Calculated properties

Compound & Space group & Functional & Result \\
\hline
SmLa$_{2}$O$_{4}$Cl & P4/mmm & DFT-PBEsol & conventional cell volume (8 atoms) 145.0 Å³ \\
eta-TiNi$_{3}$ & - & rev-vdW-DF2 & unit-cell volume (Z = 4) 184.5 Å³; volume per atom 11.53 Å³ \\
MgZn$_{8}$ & I4/mmm & r2SCAN+SOC & volume of the conventional unit cell 267.9 Å³; number of atoms in the cell 18 \\
distorted-rutile niobium dioxide & I4$_{1}$/a & DFT-HSE06 & cell volume V 1116 Å³; number of formula units Z 32 \\
Sr2PbNbO6 & P4/mmm & DFT-PBE & unit cell volume (Z = 1) 151.8 Å³ \\
NaAgBr$_{2}$ & P4/mmm & DFT-PBEsol & unit cell volume 95.93 Å³; number of atoms in the cell 4 \\
ZrSnS$_{4}$ & P-3m1 & optB88-vdW & unit cell volume (6 atoms) 138.2 Å³ \\
Na4ZnBeO4 & I222 & DFT-r2SCAN & volume of the unit cell 233.2 Å³; number of atoms in the cell 20 \\
CsLaHgTe$_{3}$ & Cmcm & DFT-r2SCAN & volume of the unit cell (Z = 4) 974.4 Å³ \\
SrCaNCl & P6$_{3}$mc & DFT-r2SCAN & cell volume V (8 atoms) 167.6 Å³; volume per atom 20.95 Å³ \\
γ-molybdenum monocarbide & - & BEEF-vdW & unit cell volume 20.88 Å³; number of formula units Z 1 \\
Pt$_{2}$Cu$_{4}$Al$_{9}$ & P-3m1 & DFT-PBEsol & unit cell volume 226.6 Å³; number of atoms in the cell 15 \\
TiNi$_{2}$Al$_{5}$ & I4/mmm & DFT-HSE06 & unit cell volume (Z = 2) 218.8 Å³ \\
ordered Mg$_{0.5}$Zn$_{0.5}$O & P3m1 & DFT-r2SCAN & unit-cell volume 47.28 Å³; number of atoms in the cell 4 \\
6H-Ba$_{3}$ZnSb$_{2}$O$_{9}$ & - & DFT-r2SCAN & volume of the conventional unit cell 431.7 Å³; number of formula units Z 2 \\
TiFeAs & P-62m & DFT-r2SCAN & unit cell volume (Z = 3) 125.1 Å³ \\